When La5InS4 (space group I4/m) is calculated with r2SCAN+rVV10, the occupied In 5p band centre relative to E_F is -0.95 eV, the sulfur 3p occupation number per atom is 4.5 and the occupied S 3p band centre relative to E_F is -4.39 eV. We ran r2SCAN+rVV10 on In3TeSe3 (space group R-3) and found that its occupied Te 5p band centre relative to E_F is -3.47 eV, its selenium 4p occupation number per atom is 4.5 and its occupied Se 4p band centre relative to E_F is -3.33 eV. We ran r2SCAN meta-GGA on AcPdSbH (space group P3m1) and found that its occupied Sb 5s band centre relative to E_F is -9.38 eV, its antimony 5p occupation number per atom is 3.6, its occupied Sb 5p band centre relative to E_F is -2.49 eV, its hydrogen 1s occupation number per atom is 1.0 and its occupied H 1s band centre relative to E_F is -5.01 eV. We ran r2SCAN meta-GGA on EuPd3S4 (space group Pm-3n) and found that its occupied S 3p band centre relative to E_F is -4.00 eV.